DFT results

Calculations on Cl5 K2 Li1 Pu1 (Cmc2_1) with r²SCAN+U yield a unit-cell volume of 998.6 Å³, a number of atoms in the cell of 36 and a volume per atom of 27.74 Å³. With r²SCAN+U, we obtain for Ca2 Co1 Ir1 O6 (P2_1/c) a unit-cell volume (Z = 2) of 229.4 Å³.